[r2SCAN+D4] CuLaO3 [P2_1/c, no. 14], neutral vacant Cu site, 40 atoms per supercell: total spin moment m_s of the cell = 3 μ_B, maximum spin magnetic moment on a single atom = 0.784 μ_B
[r²SCAN] CaRu2SiP [I4mm]: EPC constant λ = 0.39, Σλ_ν/λ for the three lowest phonon branches (ν = 1–3) = 38 %, superconducting T_c = 0.37 K, anisotropic T_c = 0.52 K, superconducting transition temperature from the McMillan formula = 0.44 K, Allen–Dynes T_c = 0.45 K
[r2SCAN shifted to the HSE06 gap] Er2BaS4 [Pnma, no. 62] (remark: 4f levels left out): calculated excess of the optical onset over the energy gap = 0.83 eV, energy at which direct absorption first reaches 10 per micrometre = 4.07 eV, α_dir(589 nm) = 0.00 per μm, maximum theoretical PV efficiency for a 0.5-micrometer-thick absorber (direct absorption only) = 2.0 %
[r2SCAN+U] FeNa4SbO6 [C2, no. 5]: T_CW = -16 K
[r²SCAN] Rh7Ti4Si6 [Im-3m, no. 229]: λ_dip (reflectance) = 410 nm, reflectivity at the dip = 48 %
[r2SCAN+rVV10] amorphous Al57Si25Mg18 oxide (remark: a learned potential made the glass): mass density (ρ) = 2.93 g/cm^3
[r2SCAN+rVV10] InCdBr2F [P2_1/m, no. 11]: in-plane m_e* = 0.33 m0, density of states effective mass for electrons = 0.69 m0, effective density of states for electrons at T = 300 K = 1.4e+19 per cm³, energy offset of the second conduction band from the first = 0.65 eV, effective mass of a hole (m*_h) = 1.7 m0, hole eff. mass (in-plane) = 1.4 m0
[r2SCAN+rVV10] Ge2SiS4 [P21/c], (100) surface, ending in Ge over S, from the bulk band edges: VBM depth below vacuum = 5.8 eV
[r²SCAN] InCu2BaSe3S [Cm, no. 8]: calculated density = 5.462 g/cm^3, nearest-neighbor distance averaged over all atoms = 2.552 Å, unit-cell parameter a = 8.542 Å, unit-cell edge length b = 9.624 Å, c-axis length = 6.396 Å, conventional unit-cell parameter β = 131.5 degrees
[HSE06] Ca3Sc2Ge3O12 [Ia-3d]: calculated band gap = 5.5 eV
[r2SCAN+rVV10] tetragonal HgAg2I4: root-mean-square displacement of Ag along one axis at 0 K = 0.061 Å, root-mean-square displacement of Hg along one axis at 0 K = 0.050 Å, root-mean-square displacement of I along one axis at 0 K = 0.050 Å
[r²SCAN] LaPt2/Si (111) Schottky contact: interfacial energy γ = -0.19 J m⁻²
[r²SCAN] (ZnxMg1−x)2PN3 (x = 0.375) [Cmc2_1, no. 36], random alloy: average volume per atom = 11 A^3/atom
[r2SCAN + SOC] BaTe4O9 [C2/c, no. 15]: VB spin splitting = 0.00 meV, valence-band spin-splitting coefficient α = 0.00 eV Å, CB spin splitting = 0.00 meV, linear spin-splitting coefficient of the conduction band = 0.00 eV Å
[r²SCAN] IrYSi2 [Immm, no. 71]: elastic stiffness constant C11 = 241 GPa, elastic stiffness constant C12 = 71.3 GPa, elastic stiffness constant C13 = 123 GPa, elastic stiffness constant C22 = 304 GPa, elastic stiffness constant C23 = 87.1 GPa, elastic stiffness constant C33 = 227 GPa
[LDA] CdSiN2 (0 1 0) surface [Pna2_1, no. 33], film thickness 6.7 Å: surface electron affinity (EA) = 4.5 eV
[HSE06] ordered Ca3In0.5Ga0.5O [Fm-3m, no. 225]: calculated band gap = 0.0 eV
[r2SCAN+U] V2Zn3Si4O14 [C2/c, no. 15]: density of states effective mass for electrons = 17 m0, effective density of states for electrons at T = 300 K = 1.7e+21 per cm³, splitting between the lowest CB and the next like-spin CB = 0.00 eV, energy separation to the opposite-spin conduction band minimum = 0.25 eV, effective mass of a hole (m*_h) = 7.0 m0, effective hole mass for density of states calculations = 7.0 m0
[r²SCAN] CaYCu2 [Fm-3m]: imaginary part of the dielectric constant due to interband transitions at 3 eV = 5.9, imaginary part of the dielectric constant due to interband transitions at 5 eV = 7.1
[PET-OMat-S (machine-learned potential)] In3Au3Pt3Cu [P3m1, no. 156]: polycrystalline shear modulus in the Voigt-Reuss-Hill approximation = 21.09 GPa, VRH Young's modulus = 59.60 GPa, single-crystal elastic constant C11 = 146.7 GPa, single-crystal elastic constant C12 = 112.5 GPa, single-crystal elastic constant C13 = 76.75 GPa, single-crystal elastic constant C33 = 203.3 GPa
[HSE06] CaGeTe2 [R-3m, no. 166]: calculated lowest direct bandgap = 2.08 eV, calculated E_g (with SOC) = 1.86 eV, calculated lowest direct energy gap with spin–orbit effects = 1.86 eV
[HSE06] MoFeSe4 [P2/c, no. 13]: formation energy = -0.2 eV/atom
[r2SCAN+U+rVV10] CoH10As4O16 [P-1, no. 2]: average electron effective mass = 0.50 m0
[r2SCAN+rVV10] C10H12CdN4O4 [P-1]: 2p-projected electron count per N site in the occupied bands = 3.4, N 2p-band center vs. VBM (occupied states) = -5.16 eV, 1s-projected electron count per H site in the occupied bands = 0.6, H 1s-band center vs. VBM (occupied states) = -5.79 eV
[r²SCAN] AlAu2Cu4 [Cmmm, no. 65]: bulk modulus B_0 = 137 GPa
[r²SCAN] SnW2O8 [P2/c]: ε_∞ = 4.35, ionic permittivity = 8.79, refractive index = 2.09, birefringence = 0.117, below-bandgap Fresnel reflectance = 0.124, electronic dipole polarizability = 17.1 Å³ per formula unit
[OFR2] CoTeI [Pmmn], +0.8% uniaxial strain along [100]: electronic DOS in a window of about ±0.2 eV centered on the Fermi energy = 0.402 states/eV per atom
[r2SCAN+U+rVV10] NiLaCsBr6 [P312, no. 149]: saturation magnetisation μ_0M_s = 0.066 T
[r2SCAN+rVV10] monoclinic LuTaO4 (010) covered by cubic Pt (110): shortest interfacial contact distance = 2.07 Å, dipole-induced potential shift at the interface = 0.464 eV
[r²SCAN] AuZn4Ga [Imma]: worst-axis ρ_0λ = 17.4 ×10⁻¹⁶ Ω m²
[LDA] SnHgAg2S2Te2 [Fmm2, no. 42]: formation energy = -0.2 eV/atom
[PBEsol] Pd2Ni2GeSi [P4mm], neutral Ge-on-Pd antisite (next to 4 Ge, 4 Ni, 4 Pd and 1 Si), 24-atom cell, from the pure elements: E_f = 2.7 eV